manganese(III) fluoride (MnF3) (R3) by r²SCAN+U -> magnetic moment 0.00 μB/atom
Sc3As2 (P4/mbm) by DFT (r2SCAN) (remark: the magnetic order is undecided) -> magnetic moment 0.17 μB/atom
Ba3WB2O9 (P1) by DFT (r2SCAN) -> magnetic moment 0.00 μB/atom
Ca2FeGaO5F (Cc) by r²SCAN+U (remark: the magnetic order is undecided) -> magnetic moment 0.00 μB/atom
Bi4Te3Se3 (R3m) by r²SCAN+D4 -> magnetic moment 0.00 μB/atom
LiRaPt (P6_3/mmc) by DFT (r2SCAN) -> magnetic moment 0.00 μB/atom
Ag3Rh (P-6m2) by DFT (PBEsol) (remark: doubtful) -> magnetic moment 0.09 μB/atom
HfCu4Ga3 (P4/mmm) by DFT (r2SCAN) -> magnetic moment 0.00 μB/atom
Cs3Na3Se4Cl2 (P-62m) by DFT (r2SCAN) -> magnetic moment 0.00 μB/atom
HgNb3S6 (P-6m2) by DFT (PBEsol) -> magnetic moment 0.00 μB/atom
Pb2HgBr6 (C2/m) by optB86b-vdW -> magnetic moment 0.00 μB/atom
NaSrFe2O6 (R3) by DFT (r2SCAN) (remark: the magnetic order is undecided) -> magnetic moment 0.10 μB/atom
BeBrCl (C2/m) by PBE+D3 -> magnetic moment 0.00 μB/atom
C15 CaNi2 (Fd-3m), on the lattice of YNi2 by DFT (PBEsol) -> magnetic moment 0.00 μB/atom
ZrIBr (R-3m) by DFT (PBE) -> magnetic moment 0.00 μB/atom
BaZr2SnO6 (R3m) by DFT (r2SCAN) -> magnetic moment 0.00 μB/atom
La3AcO4F4 (R3m) by DFT (r2SCAN) -> magnetic moment 0.00 μB/atom
CaCu2Si (P63/mmc) by DFT (r2SCAN) -> magnetic moment 0.00 μB/atom
Zr2N2ICl (Pmm2) by r²SCAN+rVV10 -> magnetic moment 0.00 μB/atom
Mn5Si3C (P6_3/mcm) by DFT-LDA (remark: the magnetic order is undecided) -> magnetic moment 0.05 μB/atom
calcium hexafluoroplumbate (CaPbF6) (P4_2/m) by r²SCAN+rVV10 -> magnetic moment 0.00 μB/atom
YNiZn4 (P-6m2) by DFT (r2SCAN) -> magnetic moment 0.00 μB/atom
Li2AlBO4 (I-4) by DFT (r2SCAN) -> magnetic moment 0.00 μB/atom
Y2MgCo (Pmn2_1) by DFT (PBE) -> magnetic moment 0.00 μB/atom
PbSnO3 (R-3) by r²SCAN+rVV10 -> magnetic moment 0.00 μB/atom
NaMg2GaS4 (I-42m) by DFT (r2SCAN) -> magnetic moment 0.00 μB/atom
xenotime terbium phosphate by DFT (r2SCAN) (remark: 4f moments left out) -> magnetic moment 0.00 μB/atom
K2CuHgI5 (Cc) by r²SCAN+rVV10 -> magnetic moment 0.00 μB/atom
Rh2Te3 (P6_322) by DFT (r2SCAN) -> magnetic moment 0.00 μB/atom
CsCaAu3Bi2 (P-3m1) by r²SCAN+rVV10 -> magnetic moment 0.00 μB/atom
SnBr2 (P4322) by r²SCAN+rVV10 -> magnetic moment 0.00 μB/atom
Li2ZnMo2N4 (P3m1) by DFT (r2SCAN) -> magnetic moment 0.00 μB/atom